SrIn2SnCl6 [R3] | r²SCAN+rVV10 | Cl 3p PDOS per atom integrated over occupied states: 5.5 | occupied Cl 3p band center relative to the valence band maximum: -2.75 eV
AuF2 (gold(II) fluoride) [Cmce], evaluated at temperature T = 300 K | r²SCAN+rVV10 | median heat-carrier speed in the least thermally conductive direction: 0.90 km s⁻¹ | κ-weighted median phonon lifetime for transport along the least conductive direction: 9.4 ps